DFT results

crystal; space group; method; result
ScAl2In3N6; P2/m; DFT (PBEsol); "unit-cell volume 132.5 Å³; number of formula units Z 1"
GaMoSbSe5; P1; r2SCAN+rVV10; "unit-cell volume (64 atoms) 1580 Å³; volume per atom 24.69 Å³"
Al4 Au3 Co1; P-3m1, #164; DFT-LDA; "unit-cell volume 131.7 Å³; number of atoms in the cell 8"
Bi2 O2 S1; Pnnm, #58; r2SCAN+rVV10; unit-cell volume (10 atoms) 176.0 Å³
Ta2 Ti1 W1; F-43m, #216; TM; "unit-cell volume 270.7 Å³; number of formula units Z 4; volume per atom 16.92 Å³"
CaMg5Al2; C2/m; HSE03; unit-cell volume (Z = 2) 374.5 Å³
6H-A Ba3NiSb2O9; -; r2SCAN meta-GGA; unit-cell volume (Z = 2) 426.9 Å³
C14 K1 Mo4 S8; P3, #143; r2SCAN+rVV10; "unit-cell volume (Z = 1) 423.9 Å³; volume per atom 15.70 Å³"
NiAg7OF; P-3m1; r2SCAN meta-GGA; "unit-cell volume 305.2 Å³; number of atoms in the cell 20; volume per atom 15.26 Å³"
Y3InN; Pm-3m; r2SCAN+rVV10; unit-cell volume (Z = 1) 110.2 Å³
δ′-NbN; -; r2SCAN meta-GGA; unit-cell volume (4 atoms) 42.64 Å³
Fe1 La1 Si1; Pnma, #62; r2SCAN meta-GGA; "unit-cell volume 234.8 Å³; number of atoms in the cell 12; volume per atom 19.57 Å³"
tetragonal SrSnO3; I4/mcm, #140; HSE06 hybrid DFT; "unit-cell volume (20 atoms) 264.7 Å³; volume per atom 13.23 Å³"
Cd1 Ge1 O3; R-3c, #167; r2SCAN meta-GGA; "unit-cell volume (hexagonal axes) 311.3 Å³; number of formula units Z 6"
Ag4AlSnSb2; P-4m2; DFT (PBEsol); "unit-cell volume 162.6 Å³; number of formula units Z 1; volume per atom 20.33 Å³"
In4 N3 P1; Pm, #6; r2SCAN meta-GGA; unit-cell volume (Z = 1) 142.7 Å³
Br1 Hg1 P1 Sr1; Pmm2, #25; PBE+D3(BJ); "unit-cell volume 116.9 Å³; number of atoms in the cell 4; volume per atom 29.23 Å³"
In5AlAs3Bi3; P3m1; DFT (PBEsol); "unit-cell volume 382.5 Å³; number of formula units Z 1; volume per atom 31.87 Å³"
alpha-NaS; -; DFT (PBE); "unit-cell volume 274.4 Å³; number of atoms in the cell 12; volume per atom 22.86 Å³"
Zr2GaC; R3m; SevenNet-0 (machine-learned potential); "unit-cell volume (hexagonal axes) 208.7 Å³; number of atoms in the cell 12"
Cu1 Mn2 O5 Sr1; P2/c, #13; r2SCAN+U; "unit-cell volume 415.4 Å³; number of formula units Z 4; volume per atom 11.54 Å³"
Al1 Co2 Fe3; P4/mmm, #123; MACE-MPA-0 (machine-learned potential); "unit-cell volume 71.36 Å³; number of atoms in the cell 6"
Au1 Ni1 Rh1 Ta1; I-4m2, #119; WC; unit-cell volume (Z = 2) 116.6 Å³
La2AuCuSe4; Pma2; MACE-MPA-0 (machine-learned potential); "unit-cell volume 403.7 Å³; number of atoms in the cell 16"